First-principles data

MS1 gives β-zinc tetraborate (remark: doubtful: the cell isn't fully relaxed) a unit cell volume of 366.6 Å³ and a number of atoms in the cell of 48.

PBEsol gives CaLa3Ni2Si2 (P1, #1) a unit-cell volume (Z = 2) of 365.7 Å³.

r²SCAN+U gives CoGaNbO6 (C2, #5) a volume of the unit cell (Z = 4) of 387.0 Å³.

r²SCAN+rVV10 gives CoF3Tl (P4/mmm, #123) a unit cell volume (5 atoms) of 68.75 Å³ and a volume per atom of 13.75 Å³.

r2SCAN gives La2Y5 (C2/c) a unit cell volume of 985.9 Å³ and a number of atoms in the cell of 28.

MS1 predicts that TiNb5Ge3 (R3) has a volume of the conventional unit cell (hexagonal axes) of 483.0 Å³ and a number of formula units Z of 3.

r2SCAN predicts that LaF3 (lanthanum(III) fluoride) (P63/mmc, #194) has a cell volume V (Z = 2) of 109.9 Å³.

vdW-DF-cx predicts that LiVO3 (lithium metavanadate) (R-3, #148) has a cell volume V (hexagonal axes) of 293.0 Å³ and a number of formula units Z of 6.

HSE06+D3 gives F2INaPb (Cmcm, #63) a cell volume (Z = 4) of 428.4 Å³.

PET-OMat-S (machine-learned potential) predicts that Ga4S2SeTe (Pm, #6) has a unit cell volume of 216.6 Å³, a number of formula units Z of 1 and a volume per atom of 27.07 Å³.

LDA gives CuMo2Ti3 (P4/mmm, #123) a unit cell volume of 87.15 Å³ and a number of formula units Z of 1.

PBE0 gives CsF5Hf (P4/mmm, #123) a cell volume V of 156.5 Å³, a number of formula units Z of 1 and a volume per atom of 22.35 Å³.

r²SCAN+rVV10 predicts that Sr6BiSb2P (P21/c) has a unit cell volume of 780.4 Å³, a number of formula units Z of 2 and a volume per atom of 39.02 Å³.

r2SCAN gives Ag7Ni (I4/mmm, #139) a volume of the unit cell of 262.1 Å³ and a number of formula units Z of 2.

PBE+D3(BJ) gives GaNaSSe (R3m, #160) a volume of the unit cell (hexagonal axes, 12 atoms) of 282.3 Å³ and a volume per atom of 23.53 Å³.

PET-OMat-S (machine-learned potential) predicts that Gd2CoAl4Si2 (I4/mmm) has a cell volume V (Z = 2) of 329.7 Å³.